Computed values

Cu$_2$Li$_2$Na$_2$Se$_3$ [#71] by HSE06 => net magnetic moment 0.00 μB per formula unit
PuLiBr$_3$ [#11] by r²SCAN+rVV10 => net magnetic moment 6.0 μB per formula unit
CrCaP$_2$O$_7$ [#2] by r²SCAN+U => net magnetic moment 0.00 μB per formula unit
tetragonal Fe2B [I4/mcm] by r2SCAN => net magnetic moment 4.64 μB per formula unit
Ta$_3$Mn$_4$K$_3$O$_{17}$ [#156] by r2SCAN => net magnetic moment 0.00 μB per formula unit
VHfMgN$_3$ [#11] by r2SCAN => net magnetic moment 0.00 μB per formula unit
NiMn$_3$ [#139] by r2SCAN => net magnetic moment 4.09 μB per formula unit
SiO2 [P212121] by r2SCAN => net magnetic moment 0.00 μB per formula unit
Ta6CN2 [P-31m] by r2SCAN => net magnetic moment 0.00 μB per formula unit
ZnZr$_3$ [#221] by LDA => net magnetic moment 0.00 μB per formula unit
ZrPbO$_4$ [#13] by PBE0 => net magnetic moment 0.00 μB per formula unit
Hg$_3$Zr [#221] by PBEsol => net magnetic moment 0.00 μB per formula unit